Computed values

cesium sodium chromium iodide Cs2NaCrI6 in #164 by r2SCAN+U+rVV10 -> electron DOS effective mass 4.7 mₑ, electron effective density of states (Nc) at 300 K 2.6e+20 cm^-3, splitting between the lowest CB and the next like-spin CB 0.14 eV, mh* 1.1 mₑ, valence-band density-of-states effective mass 1.2 mₑ, hole effective density of states (Nv) at 300 K 3.1e+19 cm^-3
rubidium sodium cerium sulfide Rb2Na2CeS4 in #12 by r2SCAN+rVV10 -> electron DOS effective mass 31 mₑ, electron effective density of states (Nc) at 300 K 4.4e+21 cm^-3, splitting between the lowest and second-lowest conduction bands 0.01 eV, mh* 4.3 mₑ, valence-band density-of-states effective mass 7.2 mₑ, hole effective density of states (Nv) at 300 K 4.8e+20 cm^-3
K2SiH2F4 in #12 by r²SCAN -> electron DOS effective mass 2.4 mₑ, electron effective density of states (Nc) at 300 K 9.6e+19 cm^-3, splitting between the lowest and second-lowest conduction bands 0.84 eV, mh* 5.5 mₑ, valence-band density-of-states effective mass 7.2 mₑ, hole effective density of states (Nv) at 300 K 4.8e+20 cm^-3
C4H8ClF2NO2 in P21/c by r2SCAN+rVV10 -> electron DOS effective mass 4.9 mₑ, electron effective density of states (Nc) at 300 K 2.8e+20 cm^-3, splitting between the lowest and second-lowest conduction bands 0.00 eV, mh* 37 mₑ, valence-band density-of-states effective mass 20 mₑ, hole effective density of states (Nv) at 300 K 2.3e+21 cm^-3
cesium lithium titanium fluoride Cs2LiTi3F12 in #166 by r2SCAN+U -> electron DOS effective mass 11 mₑ, electron effective density of states (Nc) at 300 K 9.7e+20 cm^-3, splitting between the lowest CB and the next like-spin CB 0.00 eV, energy separation to the opposite-spin conduction band minimum 0.65 eV, mh* 9.5 mₑ, valence-band density-of-states effective mass 7.6 mₑ
francium oxide Fr2O in #166 by r2SCAN+rVV10 -> electron DOS effective mass 0.26 mₑ, electron effective density of states (Nc) at 300 K 3.3e+18 cm^-3, splitting between the lowest and second-lowest conduction bands 2.52 eV, mh* 2.6 mₑ, valence-band density-of-states effective mass 5.6 mₑ, hole effective density of states (Nv) at 300 K 3.3e+20 cm^-3
mercury gallium selenide HgGa2Se2 in #166 by r2SCAN+rVV10 -> electron DOS effective mass 0.81 mₑ, electron effective density of states (Nc) at 300 K 1.8e+19 cm^-3, splitting between the lowest and second-lowest conduction bands 0.17 eV, mh* 0.36 mₑ, valence-band density-of-states effective mass 1.0 mₑ, hole effective density of states (Nv) at 300 K 2.6e+19 cm^-3
C36H16N4O2 in #2 by r2SCAN+rVV10 -> electron DOS effective mass 3.6 mₑ, electron effective density of states (Nc) at 300 K 1.7e+20 cm^-3, splitting between the lowest and second-lowest conduction bands 1.15 eV, mh* 2.4 mₑ, valence-band density-of-states effective mass 4.6 mₑ, hole effective density of states (Nv) at 300 K 2.4e+20 cm^-3